Calculated properties

Q: What does DFT-HSE06 give for Ce on Al's site in amorphous HfAl2O5 (mean over sites) (remark: this method failed its lab check; a learned potential made the glass; the carrier often lies away from the defect)?
A: The ε(0/-) − E_v is 5.11 eV and the E_c − ε(0/-) is 0.62 eV.

Task: estimate the DFT-HSE06 result for a Se vacancy in CdSe₂Zn (space group P4̄m2) (remark: further charges may be stable).
Answer: ε(2+/0) − E_v 1.01 eV and E_c − ε(2+/0) 0.83 eV

Q: What does r2SCAN with HSE06 band edges give for a Si vacancy in Cu₂MgSe₄Si (space group Pmn2₁) (remark: further charges may be stable)?
A: The ε(2+/+) − E_v is 0.28 eV, the E_c − ε(2+/+) is 1.83 eV, the ε(2-/3-) − E_v is 1.81 eV and the E_c − ε(2-/3-) is 0.29 eV.

Task: estimate the DD-RSH-CAM result for a substitutional Mg impurity at the In site in In₂O₅Sn (space group Cmcm).
Answer: ε(0/-) − E_v 2.23 eV and E_c − ε(0/-) 2.01 eV

Q: What does DFT-HSE06 give for a substitutional Li impurity at the Al site in non-crystalline Al₂O₃ (mean over sites) (remark: this method failed its lab check; a learned potential made the glass)?
A: The ε(0/-) − E_v is 1.64 eV, the E_c − ε(0/-) is 3.82 eV, the ε(-/2-) − E_v is 1.65 eV, the E_c − ε(-/2-) is 3.81 eV, the ε(0/2-) − E_v is 1.65 eV and the E_c − ε(0/2-) is 3.82 eV.

Q: What does r2SCAN+rVV10 with HSE06 band edges give for Mn on Ga's site in Ga4AlSb5 (space group R3m) (site 3a at 0 0 0.2)?
A: The ε(0/-) − E_v is 0.02 eV and the E_c − ε(0/-) is 0.94 eV.

Task: estimate the r2SCAN+rVV10 with HSE06 band edges result for I vacancy in Rb2K2OI2 (space group I4/mmm).
Answer: ε(+/0) − E_v 1.09 eV, E_c − ε(+/0) 1.35 eV, ε(0/-) − E_v 2.35 eV and E_c − ε(0/-) 0.09 eV

Q: What does DD-RSH-CAM give for a substitutional Al impurity at the W site in 2H-tungsten diselenide (remark: further charges may be stable)?
A: The ε(0/-) − E_v is 0.57 eV and the E_c − ε(0/-) is 0.95 eV.